compound, space group, method, mean atomic volume [Å^3/atom]
Pd₂Cd, P6₃/mmc, AM05, 16